Simulation summary

When Sr2Bi2O7 (space group Imma) (-1% biaxial strain in the (010) plane) is calculated with MACE-MPA-0 (machine-learned potential), the lowest optical phonon at the zone centre (negative if imaginary) is 52.45 cm⁻¹.

We ran AM05 on α-Ti (space group P6₃/mmc, hexagonal) (+1% [112̄0] uniaxial strain) and found that its lowest optical phonon at the zone centre (negative if imaginary) is 128.5 cm⁻¹.

We ran MACE-MPA-0 (machine-learned potential) on La₂Zn₂AsSbO₂ (space group P4mm, tetragonal) and found that its lowest optical phonon at the zone centre (negative if imaginary) is 50.15 cm⁻¹.

When NbPtZn (space group P6̄m2, hexagonal) is calculated with DFT (r2SCAN), the lowest optical phonon at the zone centre (negative if imaginary) is 85.81 cm⁻¹, the resistivity from phonons at 300 K (in the basal plane) is 29.12 μΩ cm, the resistivity from phonons at 300 K (along c) is 11.06 μΩ cm, the electron-phonon coupling constant λ is 0.421 and the electrons' mean free path at 300 K is 6.508 nm.

We ran PET-MAD-S 1.6+D3(BJ) (machine-learned potential) on Cd₂HgZnSe₄ (space group P3m1, trigonal) and found that its lowest optical phonon at the zone centre (negative if imaginary) is 21.24 cm⁻¹, its mean lattice thermal conductivity at 300 K is 1.065 W/(m K), its lattice thermal conductivity across the c axis at 300 K is 1.313 W/(m K), its lattice thermal conductivity along the c axis at 300 K is 0.569 W/(m K) and its mean lattice thermal conductivity at 300 K with a single isotope of each element is 1.075 W/(m K).

We ran r²SCAN+D3(BJ) on Zr2SiAsTe2 (space group P-4m2) (+2.25% biaxial strain in the (001) plane, other dimensions held) and found that its lowest optical phonon at the zone centre (negative if imaginary) is 65.08 cm⁻¹.

When SnSiO₄ (space group I4₁/a, tetragonal) is calculated with DFT (PBEsol), the lowest optical phonon at the zone centre (negative if imaginary) is 156.8 cm⁻¹, the mean electronic relative permittivity is 4.468, the long-wavelength refractive index (mean over directions) is 2.114 and the birefringence (extraordinary less ordinary index) is 0.016.

We ran BEEF-vdW on ScOBr (space group Imma, orthorhombic) and found that its lowest optical phonon at the zone centre (negative if imaginary) is 39.36 cm⁻¹.

When Ti₆Nb₃NiPd₂ (space group Cmmm, orthorhombic) (+1.12% [100]/[001] shear strain) is calculated with DFT (PBEsol), the lowest optical phonon at the zone centre (negative if imaginary) is 82.42 cm⁻¹.

When LaGe₅ (space group Immm, orthorhombic) (+2.25% (100) biaxial strain) is calculated with DFT (PBEsol), the lowest optical phonon at the zone centre (negative if imaginary) is 75.67 cm⁻¹.

When La₂Ni₃Pd₄ (space group Fmmm, orthorhombic) is calculated with MACE-MPA-0 (machine-learned potential), the lowest optical phonon at the zone centre (negative if imaginary) is 38.49 cm⁻¹.

We ran hybrid DFT (HSE06) on W₂MoSiC₄ (space group P3m1, trigonal) and found that its lowest optical phonon at the zone centre (negative if imaginary) is 37.46 cm⁻¹.